DFT results

When AgB₂O₄ (space group I-42d, no. 122) is calculated with DFT (r2SCAN), the Pugh's ductility index (B/G) is 1.85, the compressional wave velocity is 7.93 km s⁻¹, the vt is 4.44 km s⁻¹, the Debye sound velocity vD is 4.95 km s⁻¹, the θ_Debye is 687 K and the κph,min is 2.0 W/m·K.
When LaPdBi (space group F-43m) is calculated with r2SCAN+rVV10, the Pugh's ductility index (B/G) is 2.20, the compressional wave velocity is 3.73 km s⁻¹, the vt is 1.98 km s⁻¹, the Debye sound velocity vD is 2.22 km s⁻¹, the θ_Debye is 219 K and the κph,min is 0.47 W/m·K.
We ran DFT (r2SCAN) on HfGe2 (space group P6222) (remark: metallic, and in good metals electrons carry most of the heat) and found that its Pugh's ductility index (B/G) is 1.34, its compressional wave velocity is 4.98 km s⁻¹, its vt is 3.04 km s⁻¹, its Debye sound velocity vD is 3.36 km s⁻¹, its θ_Debye is 385 K and its κph,min is 0.91 W/m·K.
We ran DFT (r2SCAN) on NbPd₄Au (space group C2/m, no. 12) (remark: metallic, and in good metals electrons carry most of the heat) and found that its Pugh's ductility index (B/G) is 3.39, its compressional wave velocity is 4.66 km s⁻¹, its vt is 2.14 km s⁻¹, its Debye sound velocity vD is 2.41 km s⁻¹, its θ_Debye is 288 K and its κph,min is 0.80 W/m·K.
When C₁₃H₁₆N₂O₃ (space group P-1, no. 2) is calculated with r2SCAN+rVV10, the Pugh's ductility index (B/G) is 3.01, the compressional wave velocity is 4.01 km s⁻¹, the vt is 1.93 km s⁻¹, the Debye sound velocity vD is 2.17 km s⁻¹, the θ_Debye is 317 K and the κph,min is 1.1 W/m·K.
We ran DFT (r2SCAN) on Ca3Mg2Au2P4 (space group P-3m1) and found that its Pugh's ductility index (B/G) is 1.68, its compressional wave velocity is 5.09 km s⁻¹, its vt is 2.93 km s⁻¹, its Debye sound velocity vD is 3.26 km s⁻¹, its θ_Debye is 350 K and its κph,min is 0.80 W/m·K.
We ran DFT (r2SCAN) on Sc₆Al₂C (space group Fm-3m, no. 225) (remark: metallic, and in good metals electrons carry most of the heat) and found that its Pugh's ductility index (B/G) is 1.36, its compressional wave velocity is 7.06 km s⁻¹, its vt is 4.30 km s⁻¹, its Debye sound velocity vD is 4.75 km s⁻¹, its θ_Debye is 522 K and its κph,min is 1.2 W/m·K.
We ran DFT (r2SCAN) on ScMg₆Zr (space group P4/mmm, no. 123) (remark: metallic, and in good metals electrons carry most of the heat) and found that its Pugh's ductility index (B/G) is 1.73, its compressional wave velocity is 5.84 km s⁻¹, its vt is 3.33 km s⁻¹, its Debye sound velocity vD is 3.71 km s⁻¹, its θ_Debye is 391 K and its κph,min is 0.87 W/m·K.
When Sc₃MgN (space group Pm-3m, no. 221) is calculated with DFT (r2SCAN) (remark: metallic, and in good metals electrons carry most of the heat), the Pugh's ductility index (B/G) is 1.53, the compressional wave velocity is 7.59 km s⁻¹, the vt is 4.49 km s⁻¹, the Debye sound velocity vD is 4.98 km s⁻¹, the θ_Debye is 561 K and the κph,min is 1.3 W/m·K.
When Ca₂LaNbO₆ (space group P2₁/c, no. 14) is calculated with DFT (r2SCAN), the Pugh's ductility index (B/G) is 2.13, the compressional wave velocity is 6.67 km s⁻¹, the vt is 3.58 km s⁻¹, the Debye sound velocity vD is 4.00 km s⁻¹, the θ_Debye is 495 K and the κph,min is 1.3 W/m·K.
We ran r2SCAN+rVV10 on C₂₃H₁₈Ag₂N₁₂ (space group P1, no. 1) and found that its Pugh's ductility index (B/G) is 3.51, its compressional wave velocity is 3.26 km s⁻¹, its vt is 1.48 km s⁻¹, its Debye sound velocity vD is 1.67 km s⁻¹, its θ_Debye is 220 K and its κph,min is 0.68 W/m·K.
When Fe₄OF₇ (space group Cmc2₁, no. 36) is calculated with r2SCAN+U, the Pugh's ductility index (B/G) is 3.20, the compressional wave velocity is 6.10 km s⁻¹, the vt is 2.86 km s⁻¹, the Debye sound velocity vD is 3.22 km s⁻¹, the θ_Debye is 419 K and the κph,min is 1.3 W/m·K.
We ran DFT (r2SCAN) on Ti2VNiIr2Al2 (space group P-4m2) and found that its Pugh's ductility index (B/G) is 1.88, its compressional wave velocity is 5.97 km s⁻¹, its vt is 3.33 km s⁻¹, its Debye sound velocity vD is 3.71 km s⁻¹, its θ_Debye is 458 K and its κph,min is 1.2 W/m·K.
We ran DFT (r2SCAN) on BaCuO₂(O₂) (space group P-1, no. 2) and found that its Pugh's ductility index (B/G) is 2.77, its compressional wave velocity is 3.84 km s⁻¹, its vt is 1.89 km s⁻¹, its Debye sound velocity vD is 2.13 km s⁻¹, its θ_Debye is 257 K and its κph,min is 0.70 W/m·K.
We ran DFT (r2SCAN) on CaRhIn₅ (space group P4/mmm, no. 123) (remark: metallic, and in good metals electrons carry most of the heat) and found that its Pugh's ductility index (B/G) is 1.84, its compressional wave velocity is 3.90 km s⁻¹, its vt is 2.19 km s⁻¹, its Debye sound velocity vD is 2.44 km s⁻¹, its θ_Debye is 254 K and its κph,min is 0.57 W/m·K.
When La₃Mg₃PdPt₂ (space group P-62m, no. 189) is calculated with DFT (r2SCAN) (remark: metallic, and in good metals electrons carry most of the heat), the Pugh's ductility index (B/G) is 2.91, the compressional wave velocity is 3.68 km s⁻¹, the vt is 1.78 km s⁻¹, the Debye sound velocity vD is 2.01 km s⁻¹, the θ_Debye is 208 K and the κph,min is 0.49 W/m·K.